ScSAt (Pmmn)
functional: r2SCAN+rVV10
electric field gradient (EFG) V$_{zz}$ at scandium nuclei: 0.66 ×10²¹ V/m²
EFG asymmetry (Sc): 0.85
unsigned quadrupole coupling constant (QCC) of Sc: 3.49 MHz
max. NQR freq. (Sc): 0.690 MHz
electric field gradient (EFG) V$_{zz}$ at sulfur nuclei: -0.60 ×10²¹ V/m²
EFG asymmetry (S): 0.64

Rb2TeSe2 (Imm2)
functional: r2SCAN+rVV10
electric field gradient (EFG) V$_{zz}$ at rubidium nuclei: -1.08 ×10²¹ V/m²
EFG asymmetry (Rb): 0.73
unsigned quadrupole coupling constant (QCC) of Rb: 3.49 MHz
max. NQR freq. (Rb): 1.89 MHz
electric field gradient (EFG) V$_{zz}$ at tellurium nuclei: -112 ×10²¹ V/m²
EFG asymmetry (Te): 0.00

Rh$_{2}$Ca$_{3}$As$_{3}$ (Cmcm)
functional: r²SCAN
electric field gradient (EFG) V$_{zz}$ at rhodium nuclei: 6.32 ×10²¹ V/m²
EFG asymmetry (Rh): 0.02

Pd$_{2}$RbCsO$_{4}$ (Amm2)
functional: r²SCAN
electric field gradient (EFG) V$_{zz}$ at cesium nuclei: 5.49 ×10²¹ V/m²
EFG asymmetry (Cs): 0.39
unsigned quadrupole coupling constant (QCC) of Cs: 0.455 MHz
max. NQR freq. (Cs): 0.096 MHz
electric field gradient (EFG) V$_{zz}$ at rubidium nuclei: 2.68 ×10²¹ V/m²
EFG asymmetry (Rb): 0.59